Formula, Space group, Case, Functional, Remark, Highest optical phonon frequency at Γ [1/cm]
monoclinic Cu2CdSiSSe3, Cm, [100] axis strained uniaxially by +0.8%, r2SCAN, without LO-TO splitting, 458
orthorhombic ordered HgSe0.75S0.25, Amm2, [010] axis strained uniaxially by -1.5%, r2SCAN, without LO-TO splitting, 233
monoclinic Al3Ga2Sb2As3, Cm, under biaxial strain of +0.5% in the (001) plane, r2SCAN, without LO-TO splitting, 352
trigonal NbMoSe2Te2, P3m1, -, rVV10, without LO-TO splitting, 290
Pb2AlNbO6, Fm-3m, +2.4% shear strain between [001] and [110], r2SCAN, without LO-TO splitting, 814
rhombohedral Sb4Se3, R-3m, -, rVV10, without LO-TO splitting, 181
orthorhombic TlAg2AsS4, I222, -, r2SCAN, without LO-TO splitting, 390
orthorhombic Y4C5, Pbam, -, r2SCAN, has imaginary modes; without LO-TO splitting, 1475
stannite Ag2CdSnSe4, -, -, PBEsol, without LO-TO splitting, 221
Sn2GeS5Se, P3m1, -, r2SCAN+rVV10, without LO-TO splitting, 370
orthorhombic Nb2Sn, Cmmm, lattice parameters set to Hf2Sn values, PBEsol, without LO-TO splitting, 191
orthorhombic Y2ZrScP2, Immm, -, HSE06, without LO-TO splitting, 264